Calculated properties

Hg4Se3Te (space group P3m1) by DFT (PBEsol) → C44 11.42 GPa, Poisson's ratio (Voigt–Reuss–Hill average) 0.373, polycrystalline longitudinal sound velocity 2.866 km/s, polycrystalline shear wave velocity 1.291 km/s, Debye temperature (elastic) 139.1 K
Sr2Cu2In (space group Cmmm) by DFT (r2SCAN) → spectral width of the indefinite-permittivity range 0.00 eV, ⟨ε2^inter⟩ (800–2500 nm) 24
Na2CuSnCl6 (space group R3), at 0.5 GPa by MACE-MPA-0 (machine-learned potential) → mean atomic volume 24.7 Å³ per atom
Zr2S3Se (space group Cm) by r²SCAN+D3(BJ) → mean atomic volume 19.1 Å³ per atom
MgHgZn2Te4 (space group P3m1) by DFT-LDA → harmonic average of the effective mass of holes over crystal directions 0.119 m_0
Y2NiTe (space group R3m) by r²SCAN+rVV10 → ⟨ε2^inter⟩ (800–2500 nm) 27
Y4SbP2Se (space group P2/m), constrained to the Y4AsP2Se lattice by DFT (r2SCAN) → lowest zone-center optical phonon frequency (negative if imaginary) 95.46 cm⁻¹
Li2CrVO4 (space group C2/m), at 300 K by r²SCAN+U → median vg of heat-carrying phonons along the κ_max direction 3.5 km/s, median phonon scattering time for heat-carrying modes in the direction of best heat conduction 2.9 ps
(001) LaMnSi surface (space group P4/nmm) by RPBE → RPBE adsorption energy of N -0.85 eV
MnPt (space group P4/mmm) by DFT (r2SCAN) → average linear thermal expansivity at T = 300 K 10.5 ppm/K, mean coefficient of linear thermal expansion from 300 to 1000 K 10.9 ppm/K, αL (full QHA, 300 K) 11.2 ppm/K, electronic component αe of the coefficient of thermal expansion 0.1 ppm/K, average Gruneisen parameter at 300 K 2.07, isochoric temperature derivative of pressure at 300 K 5.5 MPa/K
YSc3 (space group Imm2) by DFT (r2SCAN) → imaginary part of the dielectric constant due to interband transitions at 3 eV 9.0, imaginary part of the dielectric constant due to interband transitions at 5 eV 3.7
Be2PN3 (space group Cmc21), interstitial Li, in the growth that favours it most by r²SCAN with HSE06 band edges (remark: further charges may be stable) → defect formation energy E^f for a mid-gap Fermi level 2.49 eV
C13H11Cl3O2S4Zn (space group P-1) by r²SCAN+rVV10 → minimum H–C interatomic distance 1.08 angstrom, minimum C–O interatomic distance 1.29 angstrom, nearest-neighbour spacing d(C–C) 1.37 angstrom, minimum C–S interatomic distance 1.68 angstrom, minimum C–Cl interatomic distance 1.77 angstrom, minimum Zn–O interatomic distance 1.96 angstrom
Na2V3F8 (space group C2/m) by hybrid DFT (HSE06) → highest V on-site moment magnitude within atom-centered spheres 2.27 μB
In2TeSe2 (space group I4_1md) by r²SCAN+rVV10 and r²SCAN → band center of the strongest IR absorption 166 cm⁻¹, maximum IR mode intensity 384 km/mol, IR intensity summed over all modes 680 km/mol, highest polar LO phonon frequency 239 cm⁻¹
PbO2 (space group I4_1/amd) by DFT (r2SCAN) → lead phonon band centre 131 cm⁻¹, oxygen phonon band centre 375 cm⁻¹
ReB4 (space group P6_3/mmc) by RPBE → C33 979 GPa, C44 169 GPa, C66 216 GPa
Zr3Pd2Cu (space group Cmmm) by optB88-vdW → DOS within ~0.2 eV of EF 1.085 states/eV per atom
Fr2LiPmI6 (space group Fm-3m) by r²SCAN+rVV10 → minimum Li–I interatomic distance 2.94 angstrom, minimum Pm–I interatomic distance 3.06 angstrom, minimum Fr–I interatomic distance 4.25 angstrom
BaCuSi3 (space group I4mm) by DFT (r2SCAN) → g(EF) 0.19 per eV per atom
YOBr (space group P4/nmm) by r²SCAN+rVV10 → Vzz(Br) -7.65 ×10²¹ V/m², Br quadrupolar asymmetry parameter ηQ 0.00, magnitude of the Br quadrupole coupling constant 57.1 MHz, highest-frequency Br NQR line 28.6 MHz
InGaPSb (space group P21/m), on the lattice of InAlPSb by DFT (PBEsol) → average nearest-neighbor distance 2.586 angstrom, ⟨dNN⟩ (Ga site, 4-fold coordination) 2.467 angstrom
BiIn2AlSe6 (space group C2/c) by r²SCAN+rVV10 → elastic stiffness constant C11 16.8 GPa, elastic stiffness constant C12 4.5 GPa, elastic stiffness constant C13 10.2 GPa, elastic stiffness constant C22 37.9 GPa, elastic stiffness constant C23 21.0 GPa, elastic stiffness constant C33 43.6 GPa
SrPdAl4 (space group Cmcm) by DFT (r2SCAN) → spectral width of the indefinite-permittivity range 0.00 eV, ⟨ε2^inter⟩ (800–2500 nm) 43